DFT results

We ran r2SCAN+U on AgZnFeF6 (P-31c) and found that its average on-site force constant of Ag is 52 N/m, its average on-site force constant of Zn is 176 N/m, its average on-site force constant of Fe is 330 N/m and its average on-site force constant of F is 110 N/m.